First-principles data

- Se₃Tl₂ (C2/c), n-type carriers: HSE06 + spin-orbit coupling Seebeck coefficient S at room temperature and doping concentration 1e+18 cm⁻³ -392 μV/K, Seebeck coefficient S at room temperature and doping concentration 1e+19 cm⁻³ -209 μV/K, Seebeck coefficient S at room temperature and doping concentration 1e+20 cm⁻³ -92 μV/K, Seebeck coefficient S at room temperature and doping concentration 1e+21 cm⁻³ -39 μV/K
- SiC3 (P42/nmc): HSE06 hybrid DFT calculated bandgap energy 2.28 eV
- wurtzite AlN (P63mc), C on N's site next to a vacancy of Al: HSE06 hybrid DFT (remark: C_N–v_Al(+2) can rearrange into a lower defect; C_N–v_Al(+2) may not be converged; C_N–v_Al can rearrange into a lower defect) metastable double donor level (2+/1+) above E_v 3.36 eV, metastable double donor level (2+/1+) below E_c 2.24 eV
- Cs₃InO₃ (P2₁/c): r2SCAN+rVV10 volume per atom 24.5 A^3/atom